DFT results

Crystal & Space group & System & Functional & Remark & Result & measured \\
\hline
Ag1 F6 Fe1 Ni1 & P-31c & 300 K & r2SCAN+U & - & lattice thermal conductivity 2.0 W/(m K); isotopically pure lattice thermal conductivity 2.0 W/(m K); lattice thermal conductivity in 100 nm grains 1.7 W/(m K); lattice thermal diffusivity 0.75 mm²/s; isochoric heat capacity 2.60 MJ/(m³ K); heat capacity weighted anharmonic linewidth percent of frequency 3.5 & - \\
Ba6 Se5 Te1 & C2/m & 300 K & r2SCAN+rVV10 & - & lattice thermal conductivity 4.7 W/(m K); isotopically pure lattice thermal conductivity 4.8 W/(m K); lattice thermal conductivity in 100 nm grains 3.2 W/(m K); lattice thermal diffusivity 4.3 mm²/s; isochoric heat capacity 1.09 MJ/(m³ K); heat capacity weighted anharmonic linewidth percent of frequency 1.0 & - \\
Li2 Ni1 O3 & C2/m & 600 K & r2SCAN+U & - & lattice thermal conductivity 5.7 W/(m K); isotopically pure lattice thermal conductivity 5.7 W/(m K); lattice thermal conductivity in 100 nm grains 4.9 W/(m K); lattice thermal diffusivity 1.2 mm²/s; isochoric heat capacity 4.78 MJ/(m³ K); heat capacity weighted anharmonic linewidth percent of frequency 5.9 & - \\
Ca1 O6 Si1 Te1 & P312 & 600 K & r2SCAN meta-GGA & - & lattice thermal conductivity 6.3 W/(m K); isotopically pure lattice thermal conductivity 6.3 W/(m K); lattice thermal conductivity in 100 nm grains 4.9 W/(m K); lattice thermal diffusivity 2.0 mm²/s; isochoric heat capacity 3.13 MJ/(m³ K); heat capacity weighted anharmonic linewidth percent of frequency 2.0 & - \\
melilite-type Ho2Be2SiO7 & - & 300 K & r2SCAN meta-GGA & - & lattice thermal conductivity (a) 6.8 W/(m K); lattice thermal conductivity (b) 6.8 W/(m K); lattice thermal conductivity (c) 8.4 W/(m K) & - \\
gadolinite (Y2Be2FeSi2O10) & - & 300 K & r2SCAN+U & - & lattice thermal conductivity (a) 6.7 W/(m K); lattice thermal conductivity (b) 5.7 W/(m K); lattice thermal conductivity (c) 6.1 W/(m K) & - \\
Au1 O4 Sb1 & Cc & 600 K & r2SCAN meta-GGA & - & lattice thermal conductivity 4.0 W/(m K); isotopically pure lattice thermal conductivity 4.0 W/(m K); lattice thermal conductivity in 100 nm grains 3.0 W/(m K); lattice thermal diffusivity 1.3 mm²/s; isochoric heat capacity 3.15 MJ/(m³ K); heat capacity weighted anharmonic linewidth percent of frequency 3.8 & - \\
Se1 Sn1 & P2_1/m & 300 K & r2SCAN+rVV10 & - & lattice thermal conductivity 1.3 W/(m K); isotopically pure lattice thermal conductivity 1.3 W/(m K); lattice thermal conductivity in 100 nm grains 1.1 W/(m K); lattice thermal diffusivity 0.88 mm²/s; isochoric heat capacity 1.51 MJ/(m³ K); heat capacity weighted anharmonic linewidth percent of frequency 4.5 & Se1 Sn1 (Pnma): thermal conductivity = 1.8 W/(m K) (single crystal, 298 K, lattice part, near-stoichiometric crystal) \\
F6 Mg1 Ni1 Sr1 & P-31c & 300 K & r2SCAN+U & - & lattice thermal conductivity (a) 4.8 W/(m K); lattice thermal conductivity (b) 4.8 W/(m K); lattice thermal conductivity (c) 3.8 W/(m K) & - \\
AgHgCl4 & P21/c & at 300 K & r2SCAN+rVV10 & - & lattice thermal conductivity (b) 2.3 W/(m K) & - \\
Ba3 Ga2 N4 & Pnna & 300 K & r2SCAN meta-GGA & - & lattice thermal conductivity (a) 1.6 W/(m K); lattice thermal conductivity (b) 3.1 W/(m K); lattice thermal conductivity (c) 1.4 W/(m K) & - \\
B6 Ho1 O18 Sc1 Sr6 & R-3 & 300 K & r2SCAN meta-GGA & - & lattice thermal conductivity (a) 1.6 W/(m K); lattice thermal conductivity (b) 1.6 W/(m K); lattice thermal conductivity (c) 1.8 W/(m K) & - \\
Ca1 O12 Sn4 Sr3 & Pm & 300 K & r2SCAN meta-GGA & - & lattice thermal conductivity 4.5 W/(m K); isotopically pure lattice thermal conductivity 4.5 W/(m K); lattice thermal conductivity in 100 nm grains 3.2 W/(m K); lattice thermal diffusivity 1.8 mm²/s; isochoric heat capacity 2.56 MJ/(m³ K); heat capacity weighted anharmonic linewidth percent of frequency 2.6 & - \\
B3 Cs1 O5 & P2_12_12_1 & 300 K & r2SCAN meta-GGA & - & lattice thermal conductivity (a) 0.98 W/(m K); lattice thermal conductivity (c) 1.2 W/(m K) & - \\
Ga2 Mn1 O8 Te1 & Cmmm & 600 K & r2SCAN+U & - & lattice thermal conductivity 10 W/(m K); isotopically pure lattice thermal conductivity 10 W/(m K); lattice thermal conductivity in 100 nm grains 7.2 W/(m K); lattice thermal diffusivity 2.8 mm²/s; isochoric heat capacity 3.68 MJ/(m³ K); heat capacity weighted anharmonic linewidth percent of frequency 2.1 & - \\
Cs1 S4 Si1 Tb1 & P2_12_12_1 & 600 K & r2SCAN+rVV10 & - & lattice thermal conductivity (a) 0.58 W/(m K); lattice thermal conductivity (b) 0.85 W/(m K); lattice thermal conductivity (c) 0.31 W/(m K) & - \\
In1 Li1 Mo2 O8 & C2/c & 600 K & r2SCAN meta-GGA & - & lattice thermal conductivity 2.2 W/(m K); isotopically pure lattice thermal conductivity 2.2 W/(m K); lattice thermal conductivity in 100 nm grains 2.0 W/(m K); lattice thermal diffusivity 0.66 mm²/s; isochoric heat capacity 3.31 MJ/(m³ K); heat capacity weighted anharmonic linewidth percent of frequency 6.7 & - \\
Mn1 Ni1 S1 Te1 & R3m & 300 K & r2SCAN+rVV10 & metallic, and in good metals electrons carry most of the heat; the lattice part leaves out scattering by electrons, so may be too high & lattice thermal conductivity 3.5 W/(m K); isotopically pure lattice thermal conductivity 3.5 W/(m K); lattice thermal conductivity in 100 nm grains 2.3 W/(m K); lattice thermal diffusivity 1.8 mm²/s; isochoric heat capacity 1.88 MJ/(m³ K); heat capacity weighted anharmonic linewidth percent of frequency 2.6 & - \\
Au3 S3 Sb1 & R3c & 600 K & r2SCAN meta-GGA & - & lattice thermal conductivity (a) 0.45 W/(m K); lattice thermal conductivity (b) 0.45 W/(m K); lattice thermal conductivity (c) 0.64 W/(m K) & - \\
monazite-type LaAsO4 & P21/c & at 600 K & r2SCAN meta-GGA & - & lattice thermal conductivity (a) 1.8 W/(m K); lattice thermal conductivity (b) 1.5 W/(m K); lattice thermal conductivity (c) 1.7 W/(m K) & - \\
H2 Ra2 Te1 & I4/mmm & 300 K & r2SCAN+rVV10 & - & lattice thermal conductivity (a) 3.0 W/(m K); lattice thermal conductivity (b) 3.0 W/(m K); lattice thermal conductivity (c) 1.8 W/(m K) & - \\